rhombohedral Cs2 N2 Te1 (R-3m, #166) | MACE-MPA-0 (machine-learned potential) | unit cell volume (hexagonal axes, 15 atoms) 517.0 Å³
Y4SnSiS2 (I-4m2) | rev-vdW-DF2 | conventional cell volume 387.5 Å³ | number of atoms in the cell 16
rhombohedral In2 N3 Ti5 (R-3m, #166) | r2SCAN | unit-cell volume (hexagonal axes, 30 atoms) 399.6 Å³
D022 titanium trialuminide | CHGNet 0.3.0 (machine-learned potential) | conventional cell volume (Z = 2) 127.7 Å³ | volume per atom 15.96 Å³
cubic In1 O1 Sc3 (Pm-3m, #221) | r2SCAN | unit cell volume (Z = 1) 87.15 Å³
Co2NiGa3 (P4/mmm) | r2SCAN+rVV10 | cell volume V (6 atoms) 69.30 Å³
orthorhombic Ga1 O1 Sr3 (Imma, #74) | r2SCAN | unit-cell volume (20 atoms) 536.0 Å³
monoclinic In1 Mo1 O4 (C2/m, #12) | r2SCAN+rVV10 | cell volume 283.2 Å³ | number of formula units Z 4 | volume per atom 11.80 Å³
orthorhombic vanadium dioxide (Pmma, #51) | HSE06 | volume of the unit cell 116.8 Å³ | number of atoms in the cell 12
tetragonal Mo1 O6 Sr2 Zn1 (I4/m, #87) | r2SCAN | unit cell volume (Z = 2) 248.4 Å³
trigonal Ag8 Cu1 In3 (P3m1, #156) | r2SCAN | unit cell volume 225.7 Å³ | number of atoms in the cell 12
rhombohedral Hg1 Ni8 O9 (R-3m, #166) | r2SCAN+U | conventional cell volume (hexagonal axes, 54 atoms) 533.0 Å³